Computed values

When Ag_Pb (site 1 of 3) in Sn₂Pb₃MgS₆ (space group P3m1, #156) (1 in every 9 substituted) is calculated with HSE, the calculated largest Eg near the Fermi energy is 0.517 eV and the calculated occupied-unoccupied gap is 0.000 eV.
When Cd₂Te₃O₈(112) surface (space group C2/c, #15) is calculated with r²SCAN, the E_surf is 0.41 J/m2.